DFT results

Formula & Symmetry & Method & Result \\
\hline
Pt2Ga3 intermetallic & P-3m1 & PET-OMat-S (machine-learned potential) & unit cell volume (Z = 1) 85.22 Å³ \\
Tl3InCl4 (thallium indium chloride) & Pm-3m & r2SCAN+rVV10 & unit cell volume 256.3 Å³; number of formula units Z 1 \\
WZrSe2Te2 & P3m1 & rVV10 & unit cell volume (6 atoms) 157.3 Å³; volume per atom 26.21 Å³ \\
B2 TiRu & Pm-3m & DFT (r2SCAN) & unit cell volume 28.94 Å³; number of atoms in the cell 2 \\
CaRu2GeP & I4mm & DFT-PBEsol & unit cell volume (Z = 2) 166.1 Å³; volume per atom 16.61 Å³ \\
La2ThPaN4 (lanthanum thorium protactinium nitride) & P2/m & DFT (r2SCAN) & unit cell volume 138.1 Å³; number of atoms in the cell 8 \\
PtSnMoSe6 (platinum tin molybdenum selenide) & R3 & rev-vdW-DF2 & unit cell volume (hexagonal axes) 625.8 Å³; number of formula units Z 3 \\
Ca4CePa3N8 (calcium cerium protactinium nitride) & R-3m & DFT (r2SCAN) & unit cell volume (hexagonal axes, Z = 3) 747.8 Å³; volume per atom 15.58 Å³ \\
NaSi2N3 & Cmc21 & PBE+D3(BJ) & unit cell volume (Z = 4) 254.0 Å³ \\
CsAsH & C2/m & DFT-PBEsol & unit cell volume 329.2 Å³; number of atoms in the cell 12 \\
Au3P11 (gold phosphide) & Cm & DFT (r2SCAN) & unit cell volume (28 atoms) 554.1 Å³; volume per atom 19.79 Å³ \\
NaH3N3C3O3Cl & R3m & MACE-MPA-0 (machine-learned potential) & unit cell volume (hexagonal axes) 567.3 Å³; number of formula units Z 3 \\
SrPbTi2O6 (strontium lead titanium oxide) & Pmm2 & hybrid DFT (HSE06) & unit cell volume (10 atoms) 123.6 Å³ \\
cubic CaTiO3 & Pm-3m & vdW-DF-cx & unit cell volume 57.22 Å³; number of formula units Z 1 \\
Ga2AlN3 (gallium aluminum nitride) & P3m1 & DFT-PBEsol & unit cell volume 66.41 Å³; number of atoms in the cell 6 \\
MnNiB2P2 & Pm & MACE-MPA-0 (machine-learned potential) & unit cell volume (6 atoms) 63.19 Å³; volume per atom 10.53 Å³ \\
Mo2SeTe3 & P3m1 & PBE+D3(BJ) & unit cell volume (6 atoms) 137.9 Å³ \\
FeNi4Cd3 intermetallic & P4/mmm & r2SCAN-L & unit cell volume 113.6 Å³; number of formula units Z 1 \\
ordered HgS0.75Se0.25 & I4/mmm & PET-MAD-S 1.6 (machine-learned potential) & unit cell volume 350.4 Å³; number of atoms in the cell 16 \\
α-quartz GeO2 & - & DFT-PBE & unit cell volume 129.3 Å³; number of atoms in the cell 9 \\
GaGe2Sb & I-42d & DFT (r2SCAN) & unit cell volume 416.4 Å³; number of atoms in the cell 16 \\
Ba2RhAu intermetallic & Amm2 & DFT (r2SCAN) & unit cell volume (8 atoms) 247.0 Å³ \\
TaCl2I2 & Immm & rev-vdW-DF2 & unit cell volume (20 atoms) 597.3 Å³ \\
NiAgBr6 (nickel silver bromide) & C2/m & rev-vdW-DF2 & unit cell volume 436.2 Å³; number of formula units Z 2 \\
Ga2AlBAs4 & P3m1 & PET-OMAD-S (machine-learned potential) & unit cell volume 163.4 Å³; number of formula units Z 1 \\
Ru2VO6 (ruthenium vanadium oxide) & P42/mnm & SevenNet-l3i5 (machine-learned potential) & unit cell volume 191.9 Å³; number of formula units Z 2 \\
La6AlTe2 & P-62m & r2SCAN+rVV10 & unit cell volume 289.4 Å³; number of atoms in the cell 9 \\
Ag3PSe4 & Pmn21 & DFT (r2SCAN) & unit cell volume 390.1 Å³; number of formula units Z 2 \\
corundum-type Ga2O3 & - & DFT-PBEsol & unit cell volume (hexagonal axes) 292.1 Å³; number of atoms in the cell 30 \\
Ta3Nb3Si4 & Amm2 & DFT (r2SCAN) & unit cell volume 316.9 Å³; number of formula units Z 2 \\
Ga4N2PSb & Cm & rev-vdW-DF2 & unit cell volume (Z = 2) 284.3 Å³ \\
ZnTi6N4 (zinc titanium nitride) & R-3m & DFT (r2SCAN) & unit cell volume (hexagonal axes) 379.2 Å³; number of atoms in the cell 33 \\